r²SCAN predicts that Ni₄In₂RhRuO₁₂ (No. 1) has a unit cell volume (Z = 1) of 201.6 Å³.
r²SCAN gives L12 Pt3Sn (Pm-3m) a unit cell volume of 65.57 Å³ and a number of formula units Z of 1.
LDA predicts that La2AsO2 (I4/mmm) has a unit cell volume of 202.6 Å³ and a number of formula units Z of 2.
r²SCAN predicts that InGa₃As₃Sb (No. 8) has a unit cell volume of 411.0 Å³ and a number of formula units Z of 2.
r²SCAN predicts that Sr₂HgF₆ (No. 71) has a unit cell volume (18 atoms) of 279.4 Å³.
SevenNet-l3i5 (machine-learned potential) predicts that full-Heusler TiCo₂Ga has a unit cell volume (Z = 4) of 198.5 Å³.
vdW-DF2 predicts that Y4Sc2WO12 (P1) has a unit cell volume (19 atoms) of 259.7 Å³.
r2SCAN+rVV10 predicts that KHf₂₀HTe₈ (No. 6) has a unit cell volume (Z = 1) of 778.2 Å³.
r²SCAN predicts that Sr2ZrSnO6 (Fm-3m) has a unit cell volume of 554.2 Å³ and a number of formula units Z of 4.
r²SCAN gives La3Mg2Sb3O14 (R-3m) a unit cell volume (hexagonal axes, Z = 3) of 863.9 Å³.
PET-OMATPES (a learned potential that was trained on r2SCAN), at its own relaxed structure and not DFT's gives D023 HfAl₃ a unit cell volume of 269.1 Å³, a number of atoms in the cell of 16 and a volume per atom of 16.82 Å³.
r²SCAN gives ZrTiCu (No. 107) a unit cell volume of 103.3 Å³ and a number of formula units Z of 2.
revPBE predicts that alpha-GeTe has a unit cell volume (hexagonal axes) of 177.3 Å³ and a number of atoms in the cell of 6.
LDA gives ZrGeO₄ (No. 141) a unit cell volume of 276.8 Å³ and a number of formula units Z of 4.
r²SCAN predicts that In₅O₂ (No. 164) has a unit cell volume of 143.3 Å³ and a number of atoms in the cell of 7.
r²SCAN gives InSiSe₃ (No. 162) a unit cell volume (10 atoms) of 262.4 Å³.
r²SCAN gives ZrV₃Si₂Ge₂ (No. 6) a unit cell volume of 119.5 Å³, a number of formula units Z of 1 and a volume per atom of 14.94 Å³.
r²SCAN gives RbSrPaO₄ (No. 107) a unit cell volume (Z = 2) of 255.8 Å³.
GGA-PBEsol predicts that Nb₃V₂W₃ (No. 65) has a unit cell volume (16 atoms) of 250.8 Å³ and a volume per atom of 15.68 Å³.
r²SCAN predicts that Fe₂Co₃Ge (No. 164) has a unit cell volume (Z = 1) of 69.54 Å³ and a volume per atom of 11.59 Å³.
GGA-PBEsol predicts that KInS3 (Cmc21) has a unit cell volume of 498.2 Å³, a number of atoms in the cell of 20 and a volume per atom of 24.91 Å³.
GGA-PBEsol predicts that Sc₄Te₄Se (No. 12) has a unit cell volume of 451.3 Å³ and a number of formula units Z of 2.
r²SCAN predicts that CaCd₂ZnTe₄ (No. 160) has a unit cell volume (hexagonal axes) of 853.4 Å³ and a number of formula units Z of 3.
r²SCAN predicts that C₇Si₉ (No. 160) has a unit cell volume (hexagonal axes) of 534.0 Å³ and a number of atoms in the cell of 48.
r²SCAN gives CsMg₂Hg₂As₃ (No. 47) a unit cell volume of 219.4 Å³, a number of formula units Z of 1 and a volume per atom of 27.42 Å³.
r²SCAN predicts that Ti (No. 166) has a unit cell volume (hexagonal axes, 9 atoms) of 156.3 Å³.
GGA-PBEsol gives PbGe₄SiN₈ (No. 82) a unit cell volume of 335.0 Å³, a number of formula units Z of 2 and a volume per atom of 11.96 Å³.
r²SCAN predicts that KCuMgSiS₄ (No. 7) has a unit cell volume (16 atoms) of 351.7 Å³ and a volume per atom of 21.98 Å³.
GGA-PBEsol predicts that GeInSbSe₄ (No. 119) has a unit cell volume of 347.3 Å³ and a number of atoms in the cell of 14.
HSE predicts that Mg₂RhAl₃ (No. 166) has a unit cell volume (hexagonal axes, 18 atoms) of 300.1 Å³.
GGA-PBE gives Lu₂Ni₃Si₅ (No. 72) a unit cell volume of 587.8 Å³, a number of formula units Z of 4 and a volume per atom of 14.69 Å³.
MACE-MPA-0 (machine-learned potential) gives HfSiO₄ (No. 4) a unit cell volume of 490.9 Å³ and a number of atoms in the cell of 24.